DFT results

Task: estimate the PET-MAD, harmonic, on a structure that the potential relaxed and DFT didn't result for Sc2WO5 [C2/m].
Answer: MLIP ratio of the top to the bottom of the first phonon gap (1 if gapless) 1.02, EZP (ML potential) 67.6 meV atom⁻¹ and S_vib (298 K, MLIP) 139.2 J/(mol K)

Q: What does DFT-r2SCAN give for Mg4 Ni1 Rh5 [No. 123]?
A: The energy above the convex hull is 32 meV atom⁻¹, the E_coh per atom is 4.22 eV atom⁻¹, the total density of states (TDOS) at EF is 0.53 per eV per atom, the γ_band is 12.6 mJ/(mol K²) and the ρ is 7.78 g/cm3.

Task: estimate the r2SCAN, harmonic, at constant volume result for O8 Sc4 Ti1 [No. 38].
Answer: harmonic vibrational heat capacity at 298 K calculated with r2SCAN 242 J/(mol K)

Task: estimate the DFT-r2SCAN result for Pt1 Ti1 V2 [No. 40].
Answer: energy above the convex hull 7 meV atom⁻¹, E_coh per atom 5.50 eV atom⁻¹, total density of states (TDOS) at EF 0.61 per eV per atom, γ_band 5.76 mJ/(mol K²), ρ 9.95 g/cm3 and ΔEf with SOC -0.581 eV atom⁻¹

Q: What does DFT-r2SCAN give for B20 manganese monosilicide (MnSi)?
A: The phonon entropy Sph(50 K) is 1.2 J/(mol K), the phonon entropy Sph(100 K) is 8.0 J/(mol K), the phonon entropy Sph(200 K) is 27.2 J/(mol K), the phonon entropy Sph(298 K) is 43.2 J/(mol K), the phonon entropy Sph(600 K) is 75.2 J/(mol K) and the phonon entropy Sph(1000 K) is 100.2 J/(mol K).
In experiments on it, the standard entropy is 46.2 J/(mol K) (cubic, 298 K).

Q: What does r2SCAN+rVV10 give for Br6 Li1 Rh1 Tl2 [No. 164]?
A: The phonon entropy Sph(50 K) is 119 J/(mol K), the phonon entropy Sph(100 K) is 231 J/(mol K), the phonon entropy Sph(200 K) is 379 J/(mol K), the phonon entropy Sph(298 K) is 473 J/(mol K), the phonon entropy Sph(600 K) is 644 J/(mol K) and the phonon entropy Sph(1000 K) is 771 J/(mol K).

Task: estimate the PBEsol+DMFT result for the (11-20) surface plane of Ba2 Ni1 P1 [No. 160] (4.1 Å thick).
Answer: electronic specific-heat coefficient γ 3.348 mJ/(mol K²)

Q: What does DFT-r2SCAN give for In3 Mg5 Zn3 [No. 1]?
A: The energy above the convex hull is 101 meV atom⁻¹, the E_coh per atom is 1.88 eV atom⁻¹, the total density of states (TDOS) at EF is 0.34 per eV per atom, the γ_band is 8.7 mJ/(mol K²) and the ρ is 4.84 g/cm3.